We ran r2SCAN on LaHf₂Pd₉ (space group P4/mmm, tetragonal) and found that its energy above the hull (EAH) is 6 meV/atom, its cohesive energy of the solid is 5.32 eV/atom, its electronic density of states at the Fermi level N(E_F) is 0.13 per eV per atom, its bare electronic specific heat coefficient γ is 3.8 mJ/(mol K²), its density ρ is 12.08 g/cm^3 and its ΔE_f with SOC is -0.852 eV/atom. We ran r2SCAN on YPd₁₅Bi₄ (space group P4/mmm, tetragonal) and found that its energy above the hull (EAH) is 19 meV/atom, its cohesive energy of the solid is 4.09 eV/atom, its electronic density of states at the Fermi level N(E_F) is 0.59 per eV per atom, its bare electronic specific heat coefficient γ is 28.0 mJ/(mol K²), its density ρ is 12.16 g/cm^3 and its ΔE_f with SOC is -0.307 eV/atom. When Mg3VIr4 (space group P4/mmm) is calculated with r2SCAN, the energy above the hull (EAH) is 0.0 meV/atom, the cohesive energy of the solid is 5.29 eV/atom, the electronic density of states at the Fermi level N(E_F) is 0.27 per eV per atom, the bare electronic specific heat coefficient γ is 5.04 mJ/(mol K²), the density ρ is 12.96 g/cm^3 and the ΔE_f with SOC is -0.485 eV/atom. We ran r2SCAN on BaFeIrAs₂ (space group I-4m2, tetragonal) and found that its energy above the hull (EAH) is 62 meV/atom, its cohesive energy of the solid is 4.59 eV/atom, its electronic density of states at the Fermi level N(E_F) is 0.65 per eV per atom, its bare electronic specific heat coefficient γ is 7.60 mJ/(mol K²), its density ρ is 8.34 g/cm^3 and its ΔE_f with SOC is -0.675 eV/atom. When ordered Hf₀.₇₅Zr₀.₂₅As (space group P3m1, trigonal) is calculated with r2SCAN, the energy above the hull (EAH) is 0.0 meV/atom, the cohesive energy of the solid is 5.73 eV/atom, the electronic density of states at the Fermi level N(E_F) is 0.30 per eV per atom, the bare electronic specific heat coefficient γ is 1.42 mJ/(mol K²), the density ρ is 9.64 g/cm^3 and the ΔE_f with SOC is -1.198 eV/atom. When ScCoGe (space group Pnma) is calculated with r2SCAN, the energy above the hull (EAH) is 0.0 meV/atom, the cohesive energy of the solid is 4.90 eV/atom, the electronic density of states at the Fermi level N(E_F) is 0.29 per eV per atom, the bare electronic specific heat coefficient γ is 2.07 mJ/(mol K²) and the density ρ is 6.34 g/cm^3. We ran r2SCAN on Ca₃Mg₂Zn₇ (space group R-3m, rhombohedral) and found that its energy above the hull (EAH) is 24 meV/atom, its cohesive energy of the solid is 1.91 eV/atom, its electronic density of states at the Fermi level N(E_F) is 0.43 per eV per atom, its bare electronic specific heat coefficient γ is 12.2 mJ/(mol K²) and its density ρ is 4.40 g/cm^3. When Sc₂Mn₃Co (space group Cmcm, orthorhombic) is calculated with r2SCAN, the energy above the hull (EAH) is 33 meV/atom, the cohesive energy of the solid is 3.90 eV/atom, the electronic density of states at the Fermi level N(E_F) is 0.65 per eV per atom, the bare electronic specific heat coefficient γ is 9.18 mJ/(mol K²) and the density ρ is 5.54 g/cm^3. We ran r2SCAN on Rh₉IrZn₂ (space group P4/mmm, tetragonal) and found that its energy above the hull (EAH) is 49 meV/atom, its cohesive energy of the solid is 5.02 eV/atom, its electronic density of states at the Fermi level N(E_F) is 1.03 per eV per atom, its bare electronic specific heat coefficient γ is 29.2 mJ/(mol K²), its density ρ is 12.6 g/cm^3 and its ΔE_f with SOC is -0.106 eV/atom. When Ce₄TiO₄Te₄ (space group C2/m, monoclinic) is calculated with r2SCAN, the energy above the hull (EAH) is 0.0 meV/atom, the cohesive energy of the solid is 5.86 eV/atom, the electronic density of states at the Fermi level N(E_F) is 0.71 per eV per atom, the bare electronic specific heat coefficient γ is 21.8 mJ/(mol K²), the density ρ is 6.42 g/cm^3 and the ΔE_f with SOC is -2.698 eV/atom. When Cu₂MoBr₆ (space group C2/m, monoclinic) is calculated with r2SCAN+U+rVV10, the energy above the hull (EAH) is 56 meV/atom, the electronic density of states at the Fermi level N(E_F) is 0.62 per eV per atom, the bare electronic specific heat coefficient γ is 13.14 mJ/(mol K²) and the density ρ is 4.96 g/cm^3. When Ti₆GaN (space group R-3, rhombohedral) is calculated with r2SCAN, the energy above the hull (EAH) is 66 meV/atom, the cohesive energy of the solid is 5.14 eV/atom, the electronic density of states at the Fermi level N(E_F) is 0.72 per eV per atom, the bare electronic specific heat coefficient γ is 13.60 mJ/(mol K²) and the density ρ is 5.07 g/cm^3. When SrNiPt (space group P6₃/mmc, hexagonal) is calculated with r2SCAN, the energy above the hull (EAH) is 96 meV/atom, the cohesive energy of the solid is 4.55 eV/atom, the electronic density of states at the Fermi level N(E_F) is 0.32 per eV per atom, the bare electronic specific heat coefficient γ is 2.22 mJ/(mol K²), the density ρ is 8.74 g/cm^3 and the ΔE_f with SOC is -0.482 eV/atom. We ran r2SCAN on La2RhPd3Al4 (space group P-4m2) and found that its energy above the hull (EAH) is 37 meV/atom, its cohesive energy of the solid is 4.90 eV/atom, its electronic density of states at the Fermi level N(E_F) is 0.74 per eV per atom, its bare electronic specific heat coefficient γ is 17.4 mJ/(mol K²) and its density ρ is 6.91 g/cm^3. We ran r2SCAN on Co₅PdPt₆ (space group Cmmm, orthorhombic) and found that its energy above the hull (EAH) is 8 meV/atom, its cohesive energy of the solid is 5.28 eV/atom, its electronic density of states at the Fermi level N(E_F) is 0.54 per eV per atom, its bare electronic specific heat coefficient γ is 15.4 mJ/(mol K²), its density ρ is 15.8 g/cm^3 and its ΔE_f with SOC is -0.115 eV/atom. We ran r2SCAN on ZrCr6Ge6 (space group Amm2) and found that its energy above the hull (EAH) is 6 meV/atom, its cohesive energy of the solid is 3.98 eV/atom, its electronic density of states at the Fermi level N(E_F) is 0.50 per eV per atom, its bare electronic specific heat coefficient γ is 15.3 mJ/(mol K²) and its density ρ is 7.09 g/cm^3.